DFT results

Calculations on zinc-blende HgSe (F-43m) with DFT (PBEsol) yield a unit cell volume (Z = 4) of 232.2 Å³.
With AM05, we obtain for HfPd (Cmcm) a unit cell volume (Z = 4) of 143.5 Å³.
With DFT (r2SCAN), we obtain for BaPt5Ge3 (Cmcm) a unit cell volume (36 atoms) of 679.3 Å³ and a volume per atom of 18.87 Å³.
Calculations on Mg2Zn3SeS4 (Cmc2_1) with DFT (r2SCAN) yield a unit cell volume of 857.2 Å³, a number of formula units Z of 4 and a volume per atom of 21.43 Å³.
Calculations on 33R-SiC with hybrid DFT (HSE06) yield a unit cell volume (hexagonal axes, 66 atoms) of 679.1 Å³.
Calculations on MnCoSb2As2 (Pm) with DFT (PBE) yield a unit cell volume of 112.7 Å³ and a number of atoms in the cell of 6.
Calculations on KCu3O2 (R-3m) with DFT (r2SCAN) yield a unit cell volume (hexagonal axes) of 296.1 Å³ and a number of atoms in the cell of 18.
Calculations on CaS3 (Pmm2) with DFT (PBEsol) yield a unit cell volume (Z = 1) of 83.24 Å³.